First-principles data

PET-OMat-S (machine-learned potential) run on Sr2PtCd3Ga4 (P-4m2) finished: cell volume V = 236.7 Å³, number of atoms in the cell = 10
r²SCANh run on monoclinic CuOHF (No. 14) finished: cell volume V = 143.4 Å³, number of formula units Z = 4, volume per atom = 8.960 Å³
DFT-r2SCAN run on rhombohedral Al3Ca2Si (No. 166) finished: cell volume V (hexagonal axes, Z = 3) = 362.9 Å³
BEEF-vdW run on orthorhombic Sn3HgCs2Se8 (No. 19) finished: cell volume V (56 atoms) = 2142 Å³, volume per atom = 38.25 Å³
SevenNet-l3i5 (machine-learned potential) run on monoclinic CoRuSi2 (No. 4) finished: cell volume V = 97.25 Å³, number of atoms in the cell = 8
DFT-r2SCAN run on Sc2Ti3Si4 (Pnma) finished: cell volume V (Z = 4) = 592.6 Å³, volume per atom = 16.46 Å³
r²SCAN+rVV10 run on monoclinic U2CdRb2Se6 (No. 12) finished: cell volume V (Z = 2) = 714.8 Å³
PET-OMat-S (machine-learned potential) run on cubic FeZrPb2O6 (No. 225) finished: cell volume V = 539.7 Å³, number of atoms in the cell = 40
MACE-MPA-0 (machine-learned potential) run on orthorhombic AlBiO3 (No. 54) finished: cell volume V (20 atoms) = 277.5 Å³, volume per atom = 13.88 Å³
PET-OMat-S (machine-learned potential) run on trigonal Sn2CuNi8Pt (No. 156) finished: cell volume V = 153.9 Å³, number of atoms in the cell = 12, volume per atom = 12.82 Å³
PBE+D3 run on orthorhombic ZnSiN2 finished: cell volume V (Z = 4) = 166.6 Å³
EAM (force field) run on monoclinic PtPd8Cu2 (No. 12) finished: cell volume V = 313.7 Å³, number of formula units Z = 2
TM run on tetragonal Al6PAs3Sb2 (No. 115) finished: cell volume V = 289.9 Å³, number of formula units Z = 1, volume per atom = 24.16 Å³
DFT-r2SCAN run on hexagonal CuCNTe (No. 186) finished: cell volume V = 186.1 Å³, number of formula units Z = 2
SevenNet-0 (machine-learned potential) run on tetragonal In2Ca3O5Se (No. 123) finished: cell volume V = 182.6 Å³, number of formula units Z = 1
DFT-PBEsol run on rhombohedral Pd4Mg4LiGeSb3 (No. 160) finished: cell volume V (hexagonal axes) = 734.0 Å³, number of formula units Z = 3, volume per atom = 18.82 Å³